DFT results

Formula	Space group	Case	Theory	Result
At1 Ba1 H2	Fmmm	-	r²SCAN + spin-orbit coupling	valence-band spin-splitting energy 0.00 meV; spin-splitting parameter α of the valence band 0.00 eV Å; CB spin splitting 0.00 meV; CB spin-splitting coefficient α 0.00 eV Å
Y4Te3Se4	C2/m	-	r2SCAN	D<sub>calc</sub> 5.285 g cm⁻³; average nearest-neighbor distance ⟨d<sub>NN</sub>⟩ 2.837 Å; lattice parameter a 7.009 Å; lattice parameter b 14.02 Å; unit-cell parameter c 6.996 Å; conventional unit-cell parameter β 105.5 °
H6 K1 Rb3 Tl2	P-3m1	-	r2SCAN	energy above the convex hull 0.0 meV per atom; E<sub>coh</sub> per atom 1.96 eV/atom; D<sub>calc</sub> 4.26 g cm⁻³; ΔH<sub>f</sub> (incl. SOC) -0.184 eV/atom
Mg4RhSn2	Cmmm	-	r2SCAN	4d-projected electron count per Rh site in the occupied bands 8.7; occupied Rh 4d band centre relative to E<sub>F</sub> -2.44 eV; 5s-projected electron count per Sn site in the occupied bands 1.7; occupied Sn 5s band centre relative to E<sub>F</sub> -7.85 eV; 5p-projected electron count per Sn site in the occupied bands 3.8; occupied Sn 5p band centre relative to E<sub>F</sub> -2.97 eV
orthorhombic indium(III) tungstate(010) slab	-	top layer 4 O, then W and 2 W, from the bulk band edges	HSE06	E<sub>vac</sub> − E<sub>VBM</sub> 11.17 eV
BaZn(CN2)2	Pbca	(010) surface, ending in N over Ba	r2SCAN	outward displacement of the outermost N atoms relative to the slab centre 0.00 Å
Ca1 Cu1 Mg14 O16	Pmmm	-	r2SCAN	average vibrational frequency of the calcium atoms 319 cm-1; average vibrational frequency of the copper atoms 210 cm-1; average vibrational frequency of the magnesium atoms 336 cm-1; average vibrational frequency of the oxygen atoms 431 cm-1
I4<sub>1</sub>/amd yttrium disilicide (001) with a Pm-3m Ti<sub>3</sub>AlN(100) overlayer	-	-	r²SCAN+rVV10	separation work 3.87 J/m^2; smallest cross-interface atomic separation 2.56 Å; work function difference (Ti<sub>3</sub>AlN minus YSi<sub>2</sub>) -0.765 eV
Cl5 Cu1 K2 Mg1	Cmc2<sub>1</sub>	-	r²SCAN+rVV10 shifted to the HSE06 gap	refractive index along the a axis at 589 nm 1.72; refractive index along the b axis at 589 nm 1.69; refractive index at 589 nm for light polarized along c 1.70
Ni2Pd8Ga	C2/m	spins ferromagnetic	OFR2	mean density of states in a window of roughly ±0.4 eV centred on E<sub>F</sub> 1.121 states/eV per atom; spin polarization P close to the Fermi level -37.12 %; maximum site-projected spin moment 0.876 μB
F-43m GaAs(111)A on P-3m1 SrZn2P2(0001), fit 2	-	-	r²SCAN+rVV10 with HSE06 band edges	valence band offset (GaAs relative to SrZn<sub>2</sub>P<sub>2</sub>) 0.170 eV; conduction band offset (GaAs relative to SrZn<sub>2</sub>P<sub>2</sub>) 0.0304 eV
CsScCl4	Pbcn	-	r²SCAN+rVV10	hole effective mass along the a axis 3.3 mₑ; m*<sub>h</sub>,∥c 5.6 mₑ; effective hole mass parallel to b 34 mₑ
Al1 Fe2 Ti1	P4/mmm	-	r2SCAN	interband imaginary permittivity ε″ at 0.5 eV 27; interband imaginary permittivity ε″ at 0.75 eV 34; interband imaginary permittivity ε″ at 1 eV 30; interband imaginary permittivity ε″ at 1.25 eV 24; interband imaginary permittivity ε″ at 1.5 eV 21; interband imaginary permittivity ε″ at 2 eV 19
Fe3 Ni1 P4	Pm	-	r2SCAN	net magnetization 0.20 μB/atom
Cr1 Fe1 Rh2	Pmmm	-	r2SCAN	bulk modulus B 204 GPa
Ge2 Sn2 Y5	Cmce	119Sn nuclear gamma resonance (NGR) spectrum	r2SCAN	Sn Mössbauer isomer shift with respect to CaSnO<sub>3</sub> or SnO<sub>2</sub> 1.91 mm/s; quadrupole splitting ΔE<sub>Q</sub> of Sn -1.17 mm/s; V<sub>zz</sub> at the Sn nucleus 13.7 ×10²¹ V/m²; electric field gradient asymmetry η at the tin nucleus 0.42